Within PBE0, N_i in baddeleyite-type hafnium dioxide (remark: N_i(-3) can rearrange into a lower defect; the host may rearrange around N_i(-3); N_i can rearrange into a lower defect) is found to have a charge-state transition level (-/3-) referenced to the VBM of 4.15 eV.
the cesium gold titanium selenide CsAuTiSe3 in C2/m was studied in r²SCAN+rVV10, where its enthalpy of formation equals -1.07 eV atom⁻¹.
P-type conduction in CuAu-I AlInAs2 was studied in r²SCAN + SOC, where its S at carrier concentration 1e+18 cm⁻³ and T = 300 K equals 380 uV/K, its S at carrier concentration 1e+19 cm⁻³ and T = 300 K equals 218 uV/K, its S at carrier concentration 1e+20 cm⁻³ and T = 300 K equals 113 uV/K and its S at carrier concentration 1e+21 cm⁻³ and T = 300 K equals 42 uV/K.
silicon(111) with a silica overlayer, abrupt model was studied in r²SCAN with dielectric-dependent hybrid r²SCAN band edges (remark: the glass was annealed by switching bonds; doubtful; this method missed its lab check), where its internal photoemission threshold equals 4.37 eV.
intermetallic La2AuZnAg2 in Cm was studied in MACE-MPA-0 (machine-learned potential), where its mean atomic volume equals 24.5 Å³/atom.
Within r2SCAN, V2ReCo in P42/mmc is found to have a mean atomic volume of 12.9 Å³/atom.
Within r²SCAN+rVV10, Ga2Cu2Te3S in C2 is found to have an average Bader volume of Cu of 16.0 Å3, an average Bader volume of Ga of 16.6 Å3, an average Bader volume of Te of 35.3 Å3 and an average Bader volume of S of 25.2 Å3.
Within r²SCAN+U+rVV10, the rubidium zinc chromium chloride RbZnCrCl6 in P312 is found to have a site-resolved magnetic moment (Cr) of 2.74 Bohr magnetons.
intermetallic TiPd2Au2 in P21/m was studied in r2SCAN, where its mean imaginary part of the interband dielectric function from 800 to 2500 nm equals 36.
Within PBEsol, a (0001) slab of manganese gallium silicide Mn2Ga2Si in P-3m1 (10.0 Å thick film) is found to have a D(E) averaged from about 0.2 eV below to about 0.2 eV above EF of 0.567 states/eV per atom, a spin polarisation near the Fermi level of 7.32 % and a largest local magnetic moment (spin contribution) of 2.789 Bohr magnetons.
Within r2SCAN, the silver chromium tin sulfide AgCrSnS4 in Imma is found to have a first-order pressure coefficient of the electronic gap of 14.5 meV/GPa, a calculated band gap volume deformation potential of -1.13 eV, a calculated change in the smallest direct energy gap per unit volumetric strain of -1.13 eV, a volume scaling exponent of the magnetic moment of 0.46 and a bulk modulus of elasticity of 78.4 GPa.
the gadolinium scandium oxide Gd3ScO in Pm-3m was studied in AM05+U (remark: not the ground state), where its stiffness matrix element C44 equals 51.80 GPa, its largest local magnetic moment (spin contribution) equals 7.007 Bohr magnetons, its isotropic Poisson ratio (VRH) equals 0.256, its longitudinal acoustic velocity (polycrystalline average) equals 3.960 km/s, its polycrystalline transverse sound velocity equals 2.268 km/s and its Debye temperature from elastic constants equals 263.6 K.
Within r²SCAN+rVV10, non-crystalline HfAlOxNy (Hf:Al = 57:43, O:N = 79:21) (remark: a learned potential made the glass; this method failed its lab check; its conductivities tend to be low) is found to have a kAF (T = 100 K) of 0.364 W/m-K, a kAF (T = 150 K) of 0.525 W/m-K, a kAF (T = 200 K) of 0.656 W/m-K, a kAF (T = 250 K) of 0.756 W/m-K, a kAF (T = 400 K) of 0.927 W/m-K and a kAF (T = 500 K) of 0.982 W/m-K.
Within r²SCAN+rVV10, Al2SnTe in I-42d is found to have a bulk elastic modulus of 48 GPa.
Within r²SCAN+U, PdMnAsO6 in C2/c is found to have an absolute difference between majority- and minority-spin VBM energies of 0.23 eV and an energy separation between the spin-up and spin-down conduction band minima of 1.27 eV.
EuTl2Sn in Cmcm was studied in r2SCAN, where its net spin moment equals 0.00 μB/atom.
Within r2SCAN, HfNiAl3 in Pnma is found to have a DOS at the Fermi level of 0.36 per eV per atom.
potassium hexafluorocuprate(III) in P-1 was studied in r2SCAN, where its net spin moment equals 0.00 μB/atom.
Within r²SCAN + SOC, holes in LiBaB3S6 in Cc is found to have a S at carrier concentration 1e+18 cm⁻³ and T = 600 K of 727 uV/K, a S at carrier concentration 1e+19 cm⁻³ and T = 600 K of 529 uV/K, a S at carrier concentration 1e+20 cm⁻³ and T = 600 K of 331 uV/K and a S at carrier concentration 1e+21 cm⁻³ and T = 600 K of 134 uV/K.
Within r²SCAN+rVV10, Li4GaBr5 in P3m1 is found to have a mean atomic volume of 26.8 Å³/atom.
intermetallic Nb12WAl3 in Pmmm was studied in r2SCAN, where its DOS at the Fermi level equals 0.95 per eV per atom.
Within r2SCAN, intermetallic Ca8Au2Al in C2/m is found to have an ε2 at 0.5 eV excluding the intraband (Drude) term of 75, an ε2 at 0.75 eV excluding the intraband (Drude) term of 55, an ε2 at 1 eV excluding the intraband (Drude) term of 37, an ε2 at 1.25 eV excluding the intraband (Drude) term of 26, an ε2 at 1.5 eV excluding the intraband (Drude) term of 18 and an ε2 at 2 eV excluding the intraband (Drude) term of 9.6.
Within r²SCAN+rVV10, the lead zirconium oxide(100) surface in Amm2 is found to have a specific surface energy of 1.12 J m-2.
2H epsilon-gallium(II) selenide (calculated at 300 K) was studied in r²SCAN+rVV10, where its median vg (heat carriers, lowest-κ direction) equals 1.2 km/s and its median τ of heat-carrying phonons along the direction of lowest κ equals 81 ps.